amorphous Ge25Te40Se35 by r2SCAN+rVV10 (remark: a learned potential made the glass) -> vibrational entropy at 300 K 5.32 k_B per atom, zero-point energy 23.9 meV/atom
amorphous Ti63Ta24La13 oxide by r2SCAN+rVV10 (remark: a learned potential made the glass) -> vibrational entropy at 300 K 2.26 k_B per atom, zero-point energy 71.9 meV/atom
a-Sn0.41Al0.26In0.18Zn0.15O1.63 by r2SCAN+rVV10 (remark: a learned potential made the glass) -> vibrational entropy at 300 K 2.27 k_B per atom, zero-point energy 71.5 meV/atom
a-Ag3.9Sb33.6Te62.5 by r2SCAN+rVV10 (remark: a learned potential made the glass) -> vibrational entropy at 300 K 6.15 k_B per atom, zero-point energy 16.6 meV/atom